Formula  Symmetry  Functional  Remark  Result
CaCrMoO6  Cm  r2SCAN meta-GGA  -  conventional cell volume (18 atoms) 263.0 Å³
monoclinic Sr2CaWO6  -  HSE06 hybrid DFT  -  conventional cell volume 276.8 Å³; number of formula units Z 2
tripotassium orthovanadate  Pnma  r2SCAN meta-GGA  -  conventional cell volume (Z = 4) 580.5 Å³
TiNbMo2  Imm2  DFT (PBE)  -  conventional cell volume 131.5 Å³; number of atoms in the cell 8
SnGe4STe4  R3m  WC  -  conventional cell volume (hexagonal axes) 798.4 Å³; number of formula units Z 3
intermetallic Sr3CaAu6Ag2  F222  PET-OMat-S (machine-learned potential)  -  conventional cell volume (48 atoms) 1226 Å³; volume per atom 25.53 Å³
ordered Hf0.25Zr0.75Se2  I-42m  DFT (PBE)  -  conventional cell volume (24 atoms) 583.9 Å³; volume per atom 24.33 Å³
Sb2Ga2SSe5  P-3m1  r2SCAN+D3(BJ)  -  conventional cell volume 236.9 Å³; number of formula units Z 1
In2TaIF6  P-3  r2SCAN+rVV10  -  conventional cell volume 223.8 Å³; number of formula units Z 1
YCu2Ga  P63/mmc  r2SCAN meta-GGA  -  conventional cell volume (Z = 2) 136.2 Å³
WC-type TaC  P-6m2  r2SCAN meta-GGA  -  conventional cell volume 22.99 Å³; number of formula units Z 1; volume per atom 11.49 Å³
simple cubic elemental phosphorus  -  optB86b-vdW  -  conventional cell volume (1 atom) 14.71 Å³; volume per atom 14.71 Å³
strontium tungsten oxide  I4_1/amd  HSE06 hybrid DFT  -  conventional cell volume (24 atoms) 409.2 Å³
titanium aluminum tin germanide (Ti4Al2Sn5Ge)  Cm  DFT (PBEsol)  -  conventional cell volume (24 atoms) 447.1 Å³
cesium palladium fluoride (Cs2PdF6)  P-3m1  r2SCAN meta-GGA  -  conventional cell volume 166.7 Å³; number of formula units Z 1; volume per atom 18.52 Å³
FrRbSe3S  Cm  SG4  -  conventional cell volume (12 atoms) 389.5 Å³; volume per atom 32.46 Å³
BiSbSTe2  R3m  PET-OMAD-S+D3(BJ) (machine-learned potential)  -  conventional cell volume (hexagonal axes) 834.9 Å³; number of formula units Z 6
rubidium hexachlorostannate(IV)  P4/mnc  MACE-MPA-0 (machine-learned potential)  -  conventional cell volume 573.2 Å³; number of formula units Z 2; volume per atom 31.84 Å³
magnesium vanadium oxide (MgV6O15)  Cm  r2SCAN meta-GGA  -  conventional cell volume 533.7 Å³; number of atoms in the cell 44
AuNi3Sn4  Pmma  r2SCAN meta-GGA  -  conventional cell volume 294.8 Å³; number of atoms in the cell 16
RhPoCl  C2/m  r2SCAN+rVV10  -  conventional cell volume 290.2 Å³; number of atoms in the cell 12
Sc3Zr2TiCo6  Cmmm  r2SCAN meta-GGA  doubtful  conventional cell volume (24 atoms) 373.0 Å³; volume per atom 15.54 Å³
intermetallic NbIr5  P2/m  HSE06 hybrid DFT  -  conventional cell volume (Z = 1) 86.70 Å³; volume per atom 14.45 Å³
strontium palladium arsenide (SrPd5As3)  Cmcm  r2SCAN meta-GGA  -  conventional cell volume (36 atoms) 666.7 Å³
K2HgRuCl6  Fm-3m  r2SCAN+rVV10  -  conventional cell volume (40 atoms) 1053 Å³
rubidium magnesium silver telluride (RbMgAgTe2)  I-4m2  SevenNet-0 (machine-learned potential)  -  conventional cell volume (10 atoms) 335.6 Å³
HfSiO4  P-3m1  r2SCAN meta-GGA  -  conventional cell volume (12 atoms) 266.5 Å³; volume per atom 22.21 Å³
Cs2KCuSiTe4  P212121  r2SCAN meta-GGA  -  conventional cell volume (36 atoms) 1362 Å³
cobalt aluminum oxide (Co5AlO8)  R-3m  r2SCAN+U  -  conventional cell volume (hexagonal axes) 397.3 Å³; number of atoms in the cell 42; volume per atom 9.460 Å³
molybdenum aluminum boride (MoAlB4)  Immm  PET-OMat-S (machine-learned potential)  -  conventional cell volume (12 atoms) 103.6 Å³
SbI3Br2Cl6  P-1  CHGNet 0.3.0+D3(BJ) (machine-learned potential)  -  conventional cell volume (Z = 1) 403.2 Å³
K2LuZn3Ge3  P3m1  DFT (PBEsol)  -  conventional cell volume 217.2 Å³; number of formula units Z 1